Calculations on Eu2CoO4 in I4/mmm with r2SCAN+rVV10 yield a unit cell volume of 167.0 Å³ and a number of formula units Z of 2.
With MACE-MPA-0+D3(BJ) (machine-learned potential), we obtain for tetragonal CsAuBr₃ perovskite a conventional cell volume (20 atoms) of 695.2 Å³.
With r²SCAN, we obtain for Mg₂TiTa₂N₆ in C2/m a unit cell volume of 246.4 Å³ and a number of formula units Z of 2.
With r2SCAN+rVV10, we obtain for Ba4SmSbS4 in I4/m a unit cell volume (20 atoms) of 650.4 Å³ and a volume per atom of 32.52 Å³.
With r²SCAN, we obtain for Tl₄AgGaTe₄ in P4̄2m a unit cell volume of 348.6 Å³ and a number of atoms in the cell of 10.
Calculations on Cs₃RbBa₄As₂Sb₂ in I4mm with HSE06 yield a cell volume V of 1184 Å³, a number of formula units Z of 2 and a volume per atom of 49.34 Å³.
With r2SCAN+rVV10, we obtain for SnTe2 in Pbca a conventional cell volume (Z = 4) of 429.5 Å³ and a volume per atom of 35.79 Å³.
With optPBE-vdW, we obtain for TlCl in Cmcm a conventional cell volume of 256.7 Å³ and a number of formula units Z of 4.
Calculations on RbPtH2 in Cmcm with r2SCAN+D3(BJ) yield a volume of the conventional unit cell of 311.4 Å³ and a number of atoms in the cell of 16.
Calculations on AgCo₂Cl₆ in P2₁/m with r2SCAN+U yield a unit-cell volume of 421.6 Å³ and a number of formula units Z of 2.
Calculations on MgAgSn in P6₃/mmc with r2SCAN+SOC yield a cell volume (Z = 2) of 127.8 Å³ and a volume per atom of 21.30 Å³.
With MACE-MPA-0+D3(BJ) (machine-learned potential), we obtain for SnGeSi₂O₈ in P2/m a cell volume V of 112.5 Å³ and a number of formula units Z of 1.
Calculations on Ni₃Be₂ in P4/mmm with r²SCAN yield a volume of the conventional unit cell of 180.8 Å³ and a number of atoms in the cell of 20.
Calculations on NbO(SeO₃)F in P1 with r2SCAN+rVV10 yield a unit-cell volume (7 atoms) of 100.2 Å³.
Calculations on Rh₈Cu in I4/mmm with SevenNet-l3i5 (machine-learned potential) yield a cell volume of 252.4 Å³, a number of atoms in the cell of 18 and a volume per atom of 14.02 Å³.
Calculations on Hf2Co2Ag in P4/mbm with vdW-DF3-opt2 yield a unit-cell volume of 156.2 Å³, a number of atoms in the cell of 10 and a volume per atom of 15.62 Å³.
With r2SCAN+rVV10, we obtain for In₅SbAs₂P₂ in C2 a unit-cell volume of 563.4 Å³ and a number of atoms in the cell of 20.
With rigid-ion Morse (force field), we obtain for stishovite (SiO₂) a volume of the unit cell of 50.12 Å³ and a number of formula units Z of 2.
With r²SCAN, we obtain for EuGe2-type CaSi₂ a volume of the unit cell (Z = 1) of 64.33 Å³.
Calculations on Zn₄Hg₃Se₃Te₄ in R3m with r²SCAN yield a cell volume V (hexagonal axes) of 1213 Å³ and a number of formula units Z of 3.
With r2SCAN+D3, we obtain for spinel ZnCo₂O₄ a unit cell volume of 519.7 Å³ and a number of formula units Z of 8.
Calculations on chalcopyrite CdSnAs₂ with r2SCAN+D4 yield a volume of the unit cell of 448.6 Å³, a number of formula units Z of 4 and a volume per atom of 28.04 Å³.
Calculations on ZnHgTe₂ in P3m1 with PBEsol yield a volume of the conventional unit cell of 124.5 Å³ and a number of formula units Z of 1.
Calculations on Mn₂OF₂ in P1̄ with r2SCAN+U yield a cell volume V (Z = 2) of 131.2 Å³ and a volume per atom of 13.12 Å³.
With SevenNet-0 (machine-learned potential), we obtain for Ga3PSb2 in I-4m2 a volume of the conventional unit cell (Z = 2) of 317.1 Å³.
With PBEsol, we obtain for Cs₂LiSbI₆ in Fm3̄m a cell volume V (40 atoms) of 1639 Å³.
With r2SCAN+rVV10, we obtain for Rb2Yb5Si12 in Immm a unit cell volume of 798.4 Å³, a number of atoms in the cell of 38 and a volume per atom of 21.01 Å³.
With MACE-MPA-0 (machine-learned potential), we obtain for TiRuO₄ in I4₁md a unit-cell volume of 260.4 Å³ and a number of formula units Z of 4.
Calculations on LaIrH₆ in R3̄m with vdW-DF-cx yield a volume of the conventional unit cell (hexagonal axes, Z = 3) of 218.0 Å³.
Calculations on AuSnSb in P3m1 with PBEsol yield a conventional cell volume (Z = 1) of 73.30 Å³.
Calculations on rhombohedral Sb in R-3m with PBEsol yield a volume of the conventional unit cell (hexagonal axes, 6 atoms) of 178.8 Å³.
Calculations on CdSn2S3 in I4/mmm with PBEsol yield a unit cell volume of 271.3 Å³, a number of atoms in the cell of 12 and a volume per atom of 22.61 Å³.